DFT results

Compound  Space group  Method  Result
EuIr2P2  P3221  r2SCAN meta-GGA  DOS-weighted average of E − E_VBM over occupied P 3p states -5.17 eV
Cs2CeBr2Cl4  I4/mmm  r²SCAN+rVV10  DOS-weighted average of E − E_VBM over occupied Br 4p states -0.80 eV; Cl 3p electron count per atom (filled states) 5.4; DOS-weighted average of E − E_VBM over occupied Cl 3p states -1.39 eV
La3CoGaS7  P63  r2SCAN meta-GGA  DOS-weighted average of E − E_VBM over occupied Ga 4s states -7.80 eV; Ga 4p electron count per atom (filled states) 1.7; S 3p electron count per atom (filled states) 4.7; DOS-weighted average of E − E_VBM over occupied S 3p states -2.31 eV
NbAsPCl13  Cmc21  r²SCAN+rVV10  DOS-weighted average of E − E_VBM over occupied Cl 3p states -2.14 eV
CsCaInCl6  P312  r²SCAN+rVV10  DOS-weighted average of E − E_VBM over occupied Cl 3p states -0.81 eV
FrCuCm2S4  Cmcm  r²SCAN+rVV10  DOS-weighted average of E − E_VBM over occupied S 3p states -2.88 eV
AgAsSe2  R-3m  r2SCAN meta-GGA  DOS-weighted average of E − E_VBM over occupied Se 4p states -3.41 eV
ordered Cs0.25Li0.75PbCl3  Im-3  r²SCAN+rVV10  DOS-weighted average of E − E_VBM over occupied Cl 3p states -2.47 eV